[hybrid DFT (HSE06)] GeSi13 in Imm2, neutral Si vacancy (site 6 of 7), 70-atom cell: computed widest DOS gap near the Fermi level EF = 0.336 eV, computed gap between the highest occupied and lowest unoccupied levels = 0.336 eV
[DFT (r2SCAN)] tetragonal AlFeTi2 in #123: density of states at the Fermi energy = 0.62 per eV per atom
[r2SCAN+SOC] tetragonal Hf3Ni4Sb4 in #121, free holes (remark: The undoped crystal's own electrons and holes change the coefficient by 10 μV/K or more up to 10¹⁸ per cm³ at 600 K and up to 10¹⁹ at 900 K, and the second set's often at heavier doping and lower temperature too. Those values, of which some even have their sign reversed, hang on the gap, and on giving electrons and holes the same relaxation time. HSE06 gives these bands a gap of 0.84 eV): Seebeck coefficient (1e+18 cm⁻³ doping, 600 K) = 679 μV K⁻¹, Seebeck coefficient (1e+19 cm⁻³ doping, 600 K) = 530 μV K⁻¹, Seebeck coefficient (1e+20 cm⁻³ doping, 600 K) = 333 μV K⁻¹, Seebeck coefficient (1e+21 cm⁻³ doping, 600 K) = 145 μV K⁻¹
[DFT (r2SCAN)] monoclinic AgAu3Ga2 in #15: ρλ product along the least favorable axis = 18.9 ×10⁻¹⁶ Ω m²
[r2SCAN+rVV10] monoclinic BrCl2Ho2N in #12: electron effective mass m* = 1.10 m_e
[G0W0 from r2SCAN, with spin-orbit coupling where it matters, averaged at 300 K, over all directions] monoclinic Nb6O16Sr in #8: G0W0 avg. electron mass m* = 0.999 m_e
[a learned potential] melt-quenched amorphous Al-Si-La-O-N (cation ratio Al:Si:La = 58:37:5, N/(N+O) = 0.4): density ρ = 3.157 g cm⁻³, atomic density (N) = 84.099 atoms/nm³, mean cation co-ordination number = 4.316
[DFT (r2SCAN)] Pd4PtAgAu2 in P4/mmm: palladium 4d density of states at the Fermi energy per eV per palladium atom = 0.95, platinum 5d density of states at the Fermi energy per eV per platinum atom = 1.44, silver 4d density of states at the Fermi energy per eV per silver atom = 0.080, gold 5d density of states at the Fermi energy per eV per gold atom = 0.21
[DFT (r2SCAN)] hexagonal AsC2SbTa4 in #187: Bader partial charge averaged over Ta sites = 1.53 e, Bader partial charge averaged over C sites = -2.01 e, Bader partial charge averaged over Sb sites = -0.85 e, Bader partial charge averaged over As sites = -1.23 e
[r2SCAN+U, by a search for non-collinear orders] monoclinic Fe3LiMo2O8 in #12: total magnetization from a noncollinear calculation = 2.13 μB per formula unit
[SG4] rhombohedral Ca3InNi8 in #160, at 15 GPa: DOS near EF (about ±0.4 eV) = 0.745 states/eV per atom
[RS-DDH+SOC] orthorhombic BrI in #63, on the lattice of ICl: computed min. direct gap = 3.004 eV
[DFT (r2SCAN)] hexagonal AuIr2La3Mg3 in #189 (remark: metallic, and in good metals electrons carry most of the heat): bulk/shear modulus ratio = 2.82, vl = 3.65 km/s, shear sound velocity = 1.79 km/s, average sound speed v_avg = 2.01 km/s, Debye temperature θD = 210 K, minimum phonon thermal conductivity = 0.50 W m⁻¹ K⁻¹
[r2SCAN+rVV10] Cs4Bi2S5 in Cm: mean energy of the filled sulfur 3p states measured from the valence band edge = -1.11 eV
[DFT-LDA] Au2HgSiSeTe3 in P1: computed Eg = 0.19 eV
[DFT (r2SCAN)] tetragonal CrIr6Ni in #123: net spin moment = 0.10 μB per atom
[PET-OMat-S (machine-learned potential)] tetragonal GeIn4S3 in #139: E_f = -0.30 eV/atom
[r2SCAN+rVV10] Rb3LiPu2Se6 in C2/m: atomization energy per atom = 3.86 eV/atom, density ρ = 5.60 g cm⁻³, formation energy with SOC = -1.577 eV/atom
[r2SCAN+rVV10] monoclinic Ga2KTe3Tl in #10: average volume per atom = 33.4 Å^3/atom
[r2SCAN+rVV10 with HSE06 band edges] orthorhombic Cd2SeTe2Zn in #36, F on the Te site, in the growth that favours it most: defect formation energy E^f for a mid-gap Fermi level = 1.25 eV
[hybrid DFT (HSE06)] monoclinic As3BrHg2 in #15, (100)-oriented surface, 8.0 Å film: computed Eg = 2.09 eV
[DFT (r2SCAN)] cubic InNi4Pd in #216: Vzz at the Ni nucleus = 0.79 ×10²¹ V/m², Ni quadrupolar asymmetry parameter ηQ = 0.00, magnitude of the Ni quadrupole coupling constant = 3.09 MHz, position of the highest-frequency peak in the nickel NQR spectrum = 1.55 MHz, Vzz at the Pd nucleus = 0.00 ×10²¹ V/m², Vzz at the In nucleus = 0.00 ×10²¹ V/m²
[hybrid DFT (HSE06)] α-quartz O2Si, complex formed by an interstitial K atom and Al on the Si site: pair binding energy (positive if bound) for Al_Si[0] + K_i[+] -> (Al_Si–K_i)[+] = 0.51 eV, pair binding energy (positive if bound) for Al_Si[−] + K_i[+] -> (Al_Si–K_i)[0] = 1.27 eV
[DFT (r2SCAN)] Sc4Cu3Ag in P4/mmm, (100) surface, ending in Cu3Ag over 4 Sc: electron work function = 4.20 eV
[PET-MAD-S 1.6 (machine-learned potential)] rhombohedral Pb7S2SeTe4 in #160: lowest zone-centre optic mode frequency (negative when imaginary) = 19.28 cm⁻¹
[hybrid DFT (HSE06)] tetragonal AlTi8 in #139 (remark: doubtful: it includes the strain energy of another functional's geometry): E_f = -0.07 eV/atom
[hybrid DFT (HSE06)] monoclinic C7H7CoNO6 in #15: computed minimum direct band gap = 3.77 eV
[hybrid DFT (HSE06)] orthorhombic AuCsGdTe3 in #63: computed Eg = 0.00 eV
[DFT (r2SCAN)] RuPdZnGa in Pmmm: shortest Pd–Zn bond length = 2.59 angstrom, shortest Ru–Ga bond length = 2.59 angstrom
[DFT (r2SCAN)] cubic CuRuZn2 in #225: E_f = -0.05 eV/atom
[DFT (r2SCAN)] triclinic HgKO8Ru2 in #2: absolute value of the spin moment μS at the Ru site (SOC included) = 0.41 Bohr magnetons
[r2SCAN+rVV10] GeSb2Te4(0001)/MgB4(100) junction: work of separation per unit area = 0.46 J m-2, shortest nearest-neighbor distance across the interface = 2.94 angstrom